DFT results

When CdZnSe2 [P-4m2] (-1% uniaxial strain along [001]) is calculated with PBEsol, the volume is 25.1 Å³/atom.